Calculated properties

Zr3Pt2AuAl3 (P-62m) was studied in r2SCAN, where its reflectance (450 nm) equals 56 %, its reflectance (550 nm) equals 55 %, its reflectance (633 nm) equals 55 % and its reflectance (650 nm) equals 56 %. SrCa(O2)2 (C2/m) was studied in r2SCAN, where its energy above hull equals 37 meV/atom, its cohesive energy equals 4.63 eV/atom and its density equals 3.87 g/cm³. Ra3ThSe7 (Imm2) was studied in r2SCAN+rVV10, where its mean Bader basin volume (Ra) equals 31.4 Å³, its mean Bader basin volume (Th) equals 21.4 Å³ and its mean Bader basin volume (Se) equals 35.3 Å³. CAuClSe (Cmcm) (-1% biaxial strain in the (010) plane) was studied in LDA, where its electron effective mass equals 0.96 m_e. Within r2SCAN, Tm5Co4Ge10 (P4/mbm) is found to have a states at the Fermi level per eV per atom of its element (Tm 5d) of 0.42, a states at the Fermi level per eV per atom of its element (Co 3d) of 0.81, a states at the Fermi level per eV per atom of its element (Ge 4s) of 0.035 and a states at the Fermi level per eV per atom of its element (Ge 4p) of 0.23. Zr4CN3 (P-3m1) was studied in r2SCAN, where its resistivity at 300 K equals 25.0 μΩ cm. Within MACE-MPA-0 (machine-learned potential), HfMoCN (P-6) is found to have a volume of 11.9 Å³/atom. Within r2SCAN, Ta2VW3 (P4/mmm) is found to have a width of hyperbolic range of 0.00 eV and a mean interband ε2 from 800 to 2500 nm of 22. BaInGeF (P4/nmm) was studied in HSE06 + SOC, where its undoped Seebeck coefficient (a, 600 K) equals 5 μV/K and its undoped Seebeck coefficient (a, 900 K) equals 14 μV/K. Within r2SCAN, the (110) surface plane of SrRh2As2 (P21/c) (7.8 Å slab) is found to have a surface energy of 0.75 J/m2. Within HSE06, the (100) surface plane of YMoN3 (Ama2) (7.4 Å slab) is found to have a mean distance to the nearest neighbour of 1.884 Å, a distance between the film's outermost nuclei of 5.871 Å and a shortest distance between two atoms of 1.700 Å. BaMg2Ir2 (I4/mmm) was studied in r2SCAN, where its bulk modulus equals 75 GPa. Within r2SCAN+rVV10, Fddd Sc2Te3(001) grown on P-4m2 AlInP2(100) [zincblende (110)] is found to have a work of separation of 1.19 J/m², a shortest distance across of 2.65 Å and an interface dipole of -0.356 eV. Within r2SCAN+rVV10, Tl2TiI2Br4 (I4/mmm) is found to have an energy above hull of 13 meV/atom, a cohesive energy of 3.12 eV/atom, a density of 5.88 g/cm³ and a formation energy with spin-orbit coupling of -1.021 eV/atom. Within PBEsol, InCoF6 (R-3) is found to have a formation energy of -2.08 eV/atom. Pd3Pt5Se8 (P2/m) (temperature: 300, grain: 50) was studied in Boltzmann equation in r2SCAN, where its mean width of the phonons, as a share of their frequency, at 300 K by the Boltzmann equation in r2SCAN equals 0.49 % and its share of the lattice thermal conductivity that is tunnelling between modes at 300 K by the Boltzmann equation in r2SCAN equals 0.90 %. Within r2SCAN+U, Ni2IrO5 (C2/c) is found to have a magnetic moment of 0.26 μB/atom. Within r2SCAN+rVV10, SnSe3 (P21/m) (temperature: 300 K) is found to have a median free path (heat carriers) of 8.6 nm, a median speed (heat carriers) of 1.4 km/s and a median lifetime (heat carriers) of 5.7 ps. Ag3OF (P21/c) was studied in r2SCAN, where its energy above hull equals 64 meV/atom, its cohesive energy equals 2.97 eV/atom and its density equals 7.94 g/cm³. VCrMn2 (P4/mmm) was studied in r2SCAN, where its interband ε2 (3 eV) equals 16 and its interband ε2 (5 eV) equals 9.7. Within r2SCAN+rVV10, HfSSe on PtTeSe is found to have a binding energy of 14.66 meV/Å², a spacing of 3.387 Å and an interface dipole of -0.025 eV. The (110) surface plane of Pb2ZrTiO6 (P4mm) (terminated by half a plane of Pb2O2, with ZrTiO4 beneath) was studied in r2SCAN, where its surface energy equals 0.93 J/m2. Within r2SCAN, W3Mo5 (Cmmm) is found to have a resistivity times mean free path along worst axis of 7.71 ×10⁻¹⁶ Ω m². HfTaNiP (P21/m) was studied in r2SCAN, where its bulk modulus equals 209 GPa.